- Nb2O5 (niobium pentoxide) (C2): HSE06 calculated smallest direct band-gap energy E_g,dir 3.90 eV, calculated fundamental gap including spin–orbit effects 3.28 eV [measured: Nb2O5 (orthorhombic, Pbam): band gap = 3.5 eV; Nb2O5 (phase not stated): band gap = 3.4 eV (n-type)]
- PdK2H2F8 (P2_1/c): r²SCAN E_hull 0.0 meV atom⁻¹, E_coh per atom 3.48 eV atom⁻¹, D_calc 3.11 g/cm³
- GaAuNi2 (Pmma), (001)-oriented surface, d_slab = 12.3 Å: r²SCAN density of states within about 0.2 eV of the Fermi energy 0.499 states/eV per atom
- Y2FeO5 (Pnma): r²SCAN+U avg. Bader charge (Y) 2.26 e, avg. Bader charge (Fe) 1.91 e, avg. Bader charge (O) -1.29 e
- Ge2SnS4 (C2/m): GGA-PBEsol bulk modulus B 38 GPa
- Ru2EuSi2 (I4/mmm), (103)-oriented surface, top layer Ru, then Si: r²SCAN Eu magnetic moment (topmost sites, within atomic spheres) 6.79 Bohr magnetons
- FeNiPt2 (P4/mmm): PBEsol+DMFT at 600 K with a fixed double counting magnetic-ion character at the poorer band edge in DMFT, set to 0 if gapless or if a wide band determines the gap 0.00 %
- NiNb2O6 (nickel niobate) (P321), 600 K: r²SCAN+U cubic anharmonic force as a percentage of the harmonic force at classical thermal displacements 21, percent of heat-carrying phonon scattering due to four-phonon processes 12, off-diagonal contribution to lattice thermal conductivity in percent 45
- BaSe2F10 (C2/c), free carriers (electrons): HSE06 + SOC S (300 K, doping 1e+18 cm⁻³) -670 uV/K, S (300 K, doping 1e+19 cm⁻³) -472 uV/K, S (300 K, doping 1e+20 cm⁻³) -278 uV/K, S (300 K, doping 1e+21 cm⁻³) -104 uV/K
- Ti2LiCO2 (P-3m1): r²SCAN bulk modulus B 170 GPa
- IrCoHf (Imma): r²SCAN avg. Bader charge (Hf) 1.65 e, avg. Bader charge (Co) -0.11 e, avg. Bader charge (Ir) -1.54 e
- Ca2SrN2 (P-3m1), free carriers (electrons): r²SCAN + SOC peak relaxation-time-normalized power factor at 300 K 21 ×10¹⁰ W/(m K² s), peak relaxation-time-normalized power factor at 600 K 52 ×10¹⁰ W/(m K² s), peak relaxation-time-normalized power factor at 900 K 76 ×10¹⁰ W/(m K² s)
- VNbO4 (C2): r²SCAN+U D_calc 4.70 g/cm³
- Rh6VSb (P4/mmm): r²SCAN energy width ΔE of the hyperbolic window 0.00 eV, average interband ε₂ between 800 and 2500 nm 57
- Nb2Ba2O7 (Cmc2_1), point defect N_O, 4a position with (x, y, z) = (0, 0.15, 0.98): r²SCAN with HSE06 band edges spectral width of the emission at T = 300 K (e⁻ capture, initial q = 0) 0.71 eV
- GaFeRu2 (Fm-3m): r²SCAN + SOC magneto-crystalline anisotropy energy density K_MCA 3.82 MJ/m³, magnetic anisotropy ΔE 1.3 meV per magnetic atom
- Ca2LuCu2Si2S (R-3m), spin-orbit: if heavy: the bands' velocities (r²SCAN, with PBEsol's spin-orbit correction) Drude plasma frequency from r2SCAN, SOC-corrected where applicable 3.35 eV
- a-Si0.81La0.19O1.482N0.282: a learned potential mass density ρ_m 3.243 g/cm³, atomic density 70.287 atoms/nm³, ⟨CN_cation⟩ 4.526
- Ru2NiZr3 (P4/mmm): r²SCAN shear modulus of elasticity 72.4 GPa, elastic modulus 190 GPa, Poisson's ratio ν 0.31, D_calc 8.69 g/cm³, bulk modulus under hydrostatic loading 171 GPa, universal anisotropic index 0.20
- Sn3Ti2S7Se3 (P3m1), -0.75% uniaxial strain parallel to [11-20]: r²SCAN+D3(BJ) (remark: doubtful) lowest Γ-point phonon frequency excluding acoustic modes (imaginary reported as negative) 14.85 1/cm
- BiPd6Mg5 (Cmmm): r²SCAN real part ε_1 of the complex permittivity for 633 nm light -7.5, optical dielectric constant (imaginary part, 633 nm) 10
- InZn2Ca8 (Imm2): r²SCAN Ca 3d PDOS at E_F (states/eV/Ca atom) 0.53, Zn 3d PDOS at E_F (states/eV/Zn atom) 0.003, In 5s PDOS at E_F (states/eV/In atom) 0.006, In 5p PDOS at E_F (states/eV/In atom) 0.52
- Bi2O2S (bismuth oxysulfide) (Pnnm): r²SCAN + SOC (remark: The undoped crystal's own electrons and holes change the coefficient by 10 μV/K or more up to 10¹⁸ per cm³ at 900 K, and the second set's often at heavier doping and lower temperature too. Those values hang on the gap, and on giving electrons and holes the same relaxation time. r2SCAN usually makes a gap too narrow. HSE06 gives these bands a gap of 1.25 eV) undoped Seebeck coefficient at 600 K -476 uV/K, undoped Seebeck coefficient at 900 K -316 uV/K
- C26H24Br2CuN4O8 (P-1): r²SCAN+rVV10 magnetic moment 0.02 μ_B/atom
- NbAgK2O4 (I-4): GGA-PBEsol CBM effective mass 0.66 mₑ
- Cu4IrLa (Cmmm): r²SCAN avg. Bader charge (La) 1.56 e, avg. Bader charge (Ir) -1.04 e, avg. Bader charge (Cu) -0.13 e
- GaCu5Pd6 (Cmmm): r²SCAN elastic tensor component C44 99.9 GPa, elastic tensor component C55 99.5 GPa, elastic tensor component C66 21.4 GPa
- AlZn2Mg4 (R-3m): r²SCAN interband imaginary permittivity ε″ at 0.5 eV 84, interband imaginary permittivity ε″ at 0.75 eV 49, interband imaginary permittivity ε″ at 1 eV 45, interband imaginary permittivity ε″ at 1.25 eV 49, interband imaginary permittivity ε″ at 1.5 eV 47, interband imaginary permittivity ε″ at 2 eV 22
- WCo2Sr3O9 (C2/m): r²SCAN+U avg. Bader charge (Sr) 1.64 e, avg. Bader charge (Co) 1.73 e, avg. Bader charge (W) 3.17 e, avg. Bader charge (O) -1.28 e
- CuLa3N3 (P4/mmm): rSCAN (remark: doubtful: it includes the strain energy of another functional's geometry) ΔH_f -1.33 eV atom⁻¹
- Ti12Zr6PtPb17O54 (Pm): HSE06 calculated fundamental gap including spin–orbit effects 3.12 eV
- PaCs4O4 (C2/m): r²SCAN+rVV10 number of interstitial electrons per formula unit 0.18